Calculated properties

formula & symmetry & method & result \\
\hline
Y2NiSb2 & P63/mmc & r²SCAN & volume of the conventional unit cell 244.6 Å³; number of atoms in the cell 10 \\
chromium(III) oxyhydroxide & R3m & r2SCAN+U+rVV10 & volume of the unit cell (hexagonal axes, Z = 3) 103.1 Å³ \\
B2 Li1 O6 Sb1 & R3̄ & r²SCAN & volume of the unit cell (hexagonal axes, 30 atoms) 287.4 Å³ \\
AuSb3 & Cmmm & r2SCAN+rVV10 & unit cell volume (8 atoms) 203.3 Å³ \\